First-principles data

| compound | space group | case | experiment | functional | remark | result |
|---|---|---|---|---|---|---|
| Co3Pt2Cu2 | C2/m | - | - | EAM (force field) | without LO-TO splitting | highest optical phonon frequency at Γ 274 cm⁻¹ |
| RhPt₆Ag | P4/mmm | - | - | DFT-r2SCAN | - | Bader partial charge averaged over Rh sites 0.36 e; Bader partial charge averaged over Pt sites -0.11 e; Bader partial charge averaged over Ag sites 0.31 e |
| CoSb₂O₃I₂ | P1̄ | - | - | r²SCAN+U+rVV10 shifted to the HSE06 gap | - | refractive index (589 nm, 38° from c) 2.29; refractive index for 589 nm light polarised parallel to the b-axis 2.53; real part of the refractive index at 589 nm with the electric field 30° off the a axis 2.65 |
| Na₂PtH₆ | Fm3̄m | Pt vacancy (V_{Pt}), in equilibrium with the phases into which the crystal would decompose | - | r²SCAN with HSE06 band edges | - | midgap formation energy 1.01 eV |
| Y3ScTe4 | Cmmm | - | - | r²SCAN+rVV10 | - | elastic constant C44 12.1 GPa; elastic constant C55 78.3 GPa; elastic constant C66 11.5 GPa |
| Mg2TeSe | Cm | Te vacancy, site 2a at 0.67 0 0.53 | - | r²SCAN+rVV10 with HSE06 band edges | further charges may be stable | ZPL energy for hole capture by the +1 charge state 1.54 eV; reorganisation energy λ for hole capture by a centre of charge +1 1.14 eV; mean phonon energy of the q → q + 1 hole-capture transition with q = +1 20 meV; lower bound on the electron–phonon coupling strength (Huang–Rhys S) for hole capture at defect charge +1 57.0; classical activation energy for non-radiative capture of a hole by the defect with charge +1 0.03 eV |
| amorphous Si54N46 at 2.725 g/cm³ | - | - | - | r²SCAN+rVV10 | a learned potential made the glass | mean Born effective charge of nitrogen -2.84 e; mean Born effective charge of silicon 2.42 e |
| NiAg₇Al₈ | Pm3̄m | - | - | DFT-PBEsol | doubtful: the cell is unstable against strain in DFT | C11 53.21 GPa; C12 127.7 GPa; C44 17.81 GPa |
| HfZrPtSe₆ | P3m1 | -0.5% biaxial strain in the (0001) plane | - | DFT (LDA) | - | volume 22.1 Å³ per atom |
| lutetium monosilicide | Cmcm | on the lattice of ScSi | unstrained LuSi (Cmcm): band gap = 0 eV (metallic, no gap) | DFT-HSE06 | - | calculated band gap Eg 0.00 eV |
| CaGa2As2 | P2/m | - | - | DFT-r2SCAN | - | volume 22.9 Å³ per atom |
| Ag₂ZnBi | P4/mmm | - | - | DFT-r2SCAN | - | shear modulus G 16.8 GPa; modulus of elasticity in tension 46.9 GPa; Poisson's ratio 0.40; volumetric mass density 10.1 g/cm^3; bulk modulus of elasticity 75.2 GPa; universal elastic anisotropy index 0.45 |